Calculated properties

1. double perovskite Pb2MgTeO6 in R-3: r2SCAN+rVV10 cell volume V (hexagonal axes) 378.0 Å³, number of atoms in the cell 30
2. In7N2P4As in R3m: GFN1-xTB (tight binding) conventional cell volume (hexagonal axes) 1010 Å³, number of atoms in the cell 42, volume per atom 24.04 Å³
3. L10 NiCu in P4/mmm: MEAM (force field) cell volume V (2 atoms) 22.70 Å³, volume per atom 11.35 Å³
4. U2Ni21B6 in Fm-3m: r²SCAN cell volume V 1174 Å³, number of atoms in the cell 116
5. Ca2Pd3Si in R-3m: HSE cell volume (hexagonal axes, Z = 3) 330.5 Å³, volume per atom 18.36 Å³
6. L10 ZnPd in P4/mmm: GGA-PBE cell volume V (Z = 1) 28.94 Å³
7. Hf3MoSi4 in Pm: GGA-PBE volume of the conventional unit cell (Z = 1) 132.2 Å³, volume per atom 16.53 Å³
8. Sr2ZnAl7 in P-4m2: r²SCAN cell volume V (Z = 1) 218.3 Å³, volume per atom 21.83 Å³
9. BaSrPbMn2Al9O20 in P1: r2SCAN+U cell volume V (Z = 1) 416.8 Å³
10. Li2GeSe3 in Cc: HISS unit cell volume 563.5 Å³, number of formula units Z 4
11. Sr8Ni in P-6m2: r²SCAN unit cell volume (18 atoms) 902.5 Å³, volume per atom 50.14 Å³
12. NaBaV2O5 in P4/mmm: r²SCAN conventional cell volume 109.7 Å³, number of formula units Z 1
13. Cr3Ga in Fm-3m: HSE12 unit cell volume 241.7 Å³, number of formula units Z 4
14. MgRhAu2 in P4/mmm: r²SCAN unit cell volume (Z = 1) 64.28 Å³
15. Cd2MgS2Se in P3m1: SevenNet-l3i5 (machine-learned potential) volume of the conventional unit cell (6 atoms) 158.2 Å³
16. Sr4P2Se in Fd-3m: r2SCAN+rVV10 unit cell volume 2061 Å³, number of formula units Z 8
17. Ti3Zn2In in P4/mmm: GGA-PBEsol unit cell volume 96.24 Å³, number of atoms in the cell 6
18. TaGe2 in Pnma: PET-OMAD-S (machine-learned potential) unit-cell volume 198.7 Å³, number of formula units Z 4
19. MgCo4Zn3 in P4/mmm: optB86b-vdW unit cell volume 98.17 Å³, number of formula units Z 1
20. GaAs5Se6Te3 in P3m1: r2SCAN+D3(BJ) unit cell volume 364.0 Å³, number of atoms in the cell 15, volume per atom 24.27 Å³
21. Sn3Ge4SiC2 in Cm: GGA-PBE volume of the conventional unit cell 424.7 Å³, number of formula units Z 2
22. LuZrCoNiAl in Pmm2: GGA-PBEsol cell volume (Z = 2) 162.8 Å³
23. Ni5PtAl2 in I4/mmm: PET-OMat-S (machine-learned potential) unit cell volume (16 atoms) 191.6 Å³, volume per atom 11.98 Å³
24. Sc6GeTe4S in C2/m: HSE cell volume (24 atoms) 558.5 Å³
25. ordered WSi0.5Ge0.5 in Cmmm: OFR2 cell volume 118.6 Å³, number of atoms in the cell 8
26. VMoO2 in R-3m: r²SCAN unit cell volume (hexagonal axes, Z = 3) 134.8 Å³
27. monoclinic HfO2: SevenNet-l3i5+D3(BJ) (machine-learned potential) volume of the unit cell 137.8 Å³, number of formula units Z 4, volume per atom 11.48 Å³
28. Cu2InBi in Pmm2: HSE volume of the conventional unit cell 81.41 Å³, number of atoms in the cell 4
29. ordered CdS0.5Se0.5 in R3m: optB86b-vdW+U unit cell volume (hexagonal axes) 326.5 Å³, number of atoms in the cell 12
30. PtCoSi2 in Pmn21: WC cell volume V (8 atoms) 106.6 Å³
31. ordered CaPdAs0.25P0.75 in Fmm2: GGA-PBEsol volume of the unit cell 947.3 Å³, number of atoms in the cell 48, volume per atom 19.74 Å³
32. In4BP4As in Imm2: GGA-PBE unit cell volume 471.7 Å³, number of atoms in the cell 20